Computed values

We ran LDA on the scandium yttrium aluminum nitride ScY2AlN4 (space group I-4, No. 82) and found that its conventional cell volume (16 atoms) is 231.9 Å³. We ran LDA on wurtzite GaN (space group P63mc) and found that its conventional cell volume (4 atoms) is 44.36 Å³. When β-Y2Si2O7 (space group C2/m) is calculated with MACE-MPA-0+D3(BJ) (machine-learned potential), the conventional cell volume is 290.7 Å³ and the number of atoms in the cell is 22. We ran LDA on the hafnium niobium germanide Hf15NbGe16 (space group Cm, No. 8) and found that its conventional cell volume is 1103 Å³ and its number of atoms in the cell is 64. When the lanthanum antimonide La2Sb5 (space group P21/m, No. 11) is calculated with r²SCAN+rVV10, the conventional cell volume (Z = 4) is 898.0 Å³. We ran rev-vdW-DF2 on the calcium manganese chloride Ca2MnCl6 (space group R-3, No. 148) and found that its conventional cell volume (hexagonal axes) is 691.9 Å³ and its number of formula units Z is 3. We ran PBEsol+D3 on wurtzite ZnSe (space group P63mc) and found that its conventional cell volume (4 atoms) is 86.60 Å³ and its volume per atom is 21.65 Å³. When cristobalite-like GeSe2 (space group I-42d, No. 122) is calculated with GAM, the conventional cell volume (12 atoms) is 366.9 Å³.